When Cd on Ag's site in Ag2CdSiSe4 (I-42m) is calculated with r²SCAN+rVV10 with HSE06 band edges, the trap depth E_c − E_t (0/+) is 0.02 eV.

When O vacancy in beta-V2O5 (P21/m) (site 2e at 0.68 0.25 0.0) is calculated with DD-RSH-CAM (remark: further charges may be stable), the trap depth E_c − E_t (+/2+) is 2.75 eV.